DFT results

1. ScHfN2 (P4/mmm): DFT-r2SCAN plasma frequency 6.9 eV, rms electron speed at EF 1.01 ×10⁶ m/s, sum of the spin-up and spin-down DOS at the Fermi energy 0.20 per eV per atom, λep 0.41, electron–phonon transport coupling constant λtr 0.54, energy below which phonons contribute 50% of the transport coupling constant λtr 38 meV
2. Ti6ON2 (P-31m, #162): DFT-r2SCAN plasma frequency 3.1 eV, rms electron speed at EF 0.27 ×10⁶ m/s, sum of the spin-up and spin-down DOS at the Fermi energy 0.59 per eV per atom, λep 0.43, electron–phonon transport coupling constant λtr 0.45, energy below which phonons contribute 50% of the transport coupling constant λtr 31 meV